DFT results

* tetragonal AgMg$_4$Ba$_2$Ge$_3$ in No. 115: DFT-r2SCAN 450 nm reflectance 49 %, 550 nm reflectance 40 %, 633 nm reflectance 43 %, 650 nm reflectance 43 %
* Ba3Mg4 in I4/mmm: DFT-r2SCAN shortest Mg–Mg distance 3.16 Å, Ba–Mg nearest-neighbor distance 3.82 Å
* monoclinic Mn$_3$Si$_3$O$_{10}$ in No. 15: r2SCAN+U elastic stiffness C44 58.9 GPa, elastic stiffness C55 62.6 GPa, elastic stiffness C66 58.8 GPa, elastic stiffness C15 -52.3 GPa, elastic stiffness C25 -11.2 GPa, elastic stiffness C35 -43.1 GPa
* rhombohedral Ga$_3$Co$_4$Fe in No. 166, -1% isotropic strain within the (0001) plane: DFT-PBEsol magnetization M 0.64 Bohr magnetons per atom
* orthorhombic Ni$_{12}$SiB$_5$ in No. 71: DFT-r2SCAN Ni 3d PDOS per atom integrated over occupied states 8.8, occupied Ni 3d band center relative to the Fermi level -2.42 eV, Si 3p PDOS per atom integrated over occupied states 3.2, occupied Si 3p band center relative to the Fermi level -5.22 eV, B 2p PDOS per atom integrated over occupied states 2.7, occupied B 2p band center relative to the Fermi level -5.47 eV
* triclinic Li$_3$Al$_3$P$_3$O$_{14}$H$_2$F in No. 1: DFT-r2SCAN E$_{hull}$ 1 meV atom⁻¹, crystal binding energy relative to isolated atoms 5.41 eV atom⁻¹, ρ 3.05 g/cm³
* tetragonal SnTiO$_4$ in No. 113: r2SCAN+U formation energy per atom -2.60 eV atom⁻¹
* InGeTe2 in R-3m, +3% biaxial strain in the (0001) plane: rev-vdW-DF2 lowest optical phonon frequency at Γ (imaginary shown as negative) 14.56 cm^-1